Computed values

Q: What does r²SCAN give for L12 FeNi3 (Pm-3m, no. 221)?
A: The volume of the conventional unit cell (4 atoms) is 43.38 Å³.

Task: estimate the r2SCAN+D3(BJ) result for LiZnCl3 (Cmc21).
Answer: unit cell volume 423.0 Å³ and number of atoms in the cell 20

Task: estimate the BEEF-vdW result for zinc diphosphide (R3m, no. 160).
Answer: unit cell volume (hexagonal axes, 9 atoms) 149.0 Å³ and volume per atom 16.56 Å³

Q: What does r²SCAN give for VCrH4 (I41/amd)?
A: The volume of the unit cell is 154.3 Å³, the number of formula units Z is 4 and the volume per atom is 6.430 Å³.

Q: What does LDA give for zinc iodide (P-3m1, no. 164)?
A: The volume of the conventional unit cell (3 atoms) is 85.31 Å³.

Q: What does r2SCAN+SOC give for Cd6Zn2SSe7 (P3m1, no. 156)?
A: The volume of the conventional unit cell is 429.4 Å³ and the number of formula units Z is 1.

Task: estimate the GGA-PBEsol result for RbLiCdS2 (I-4m2, no. 119).
Answer: cell volume 234.9 Å³ and number of atoms in the cell 10

Q: What does r2SCAN+D3(BJ) give for TiSn2S5Se (P3m1, no. 156)?
A: The volume of the unit cell (Z = 1) is 200.4 Å³ and the volume per atom is 22.27 Å³.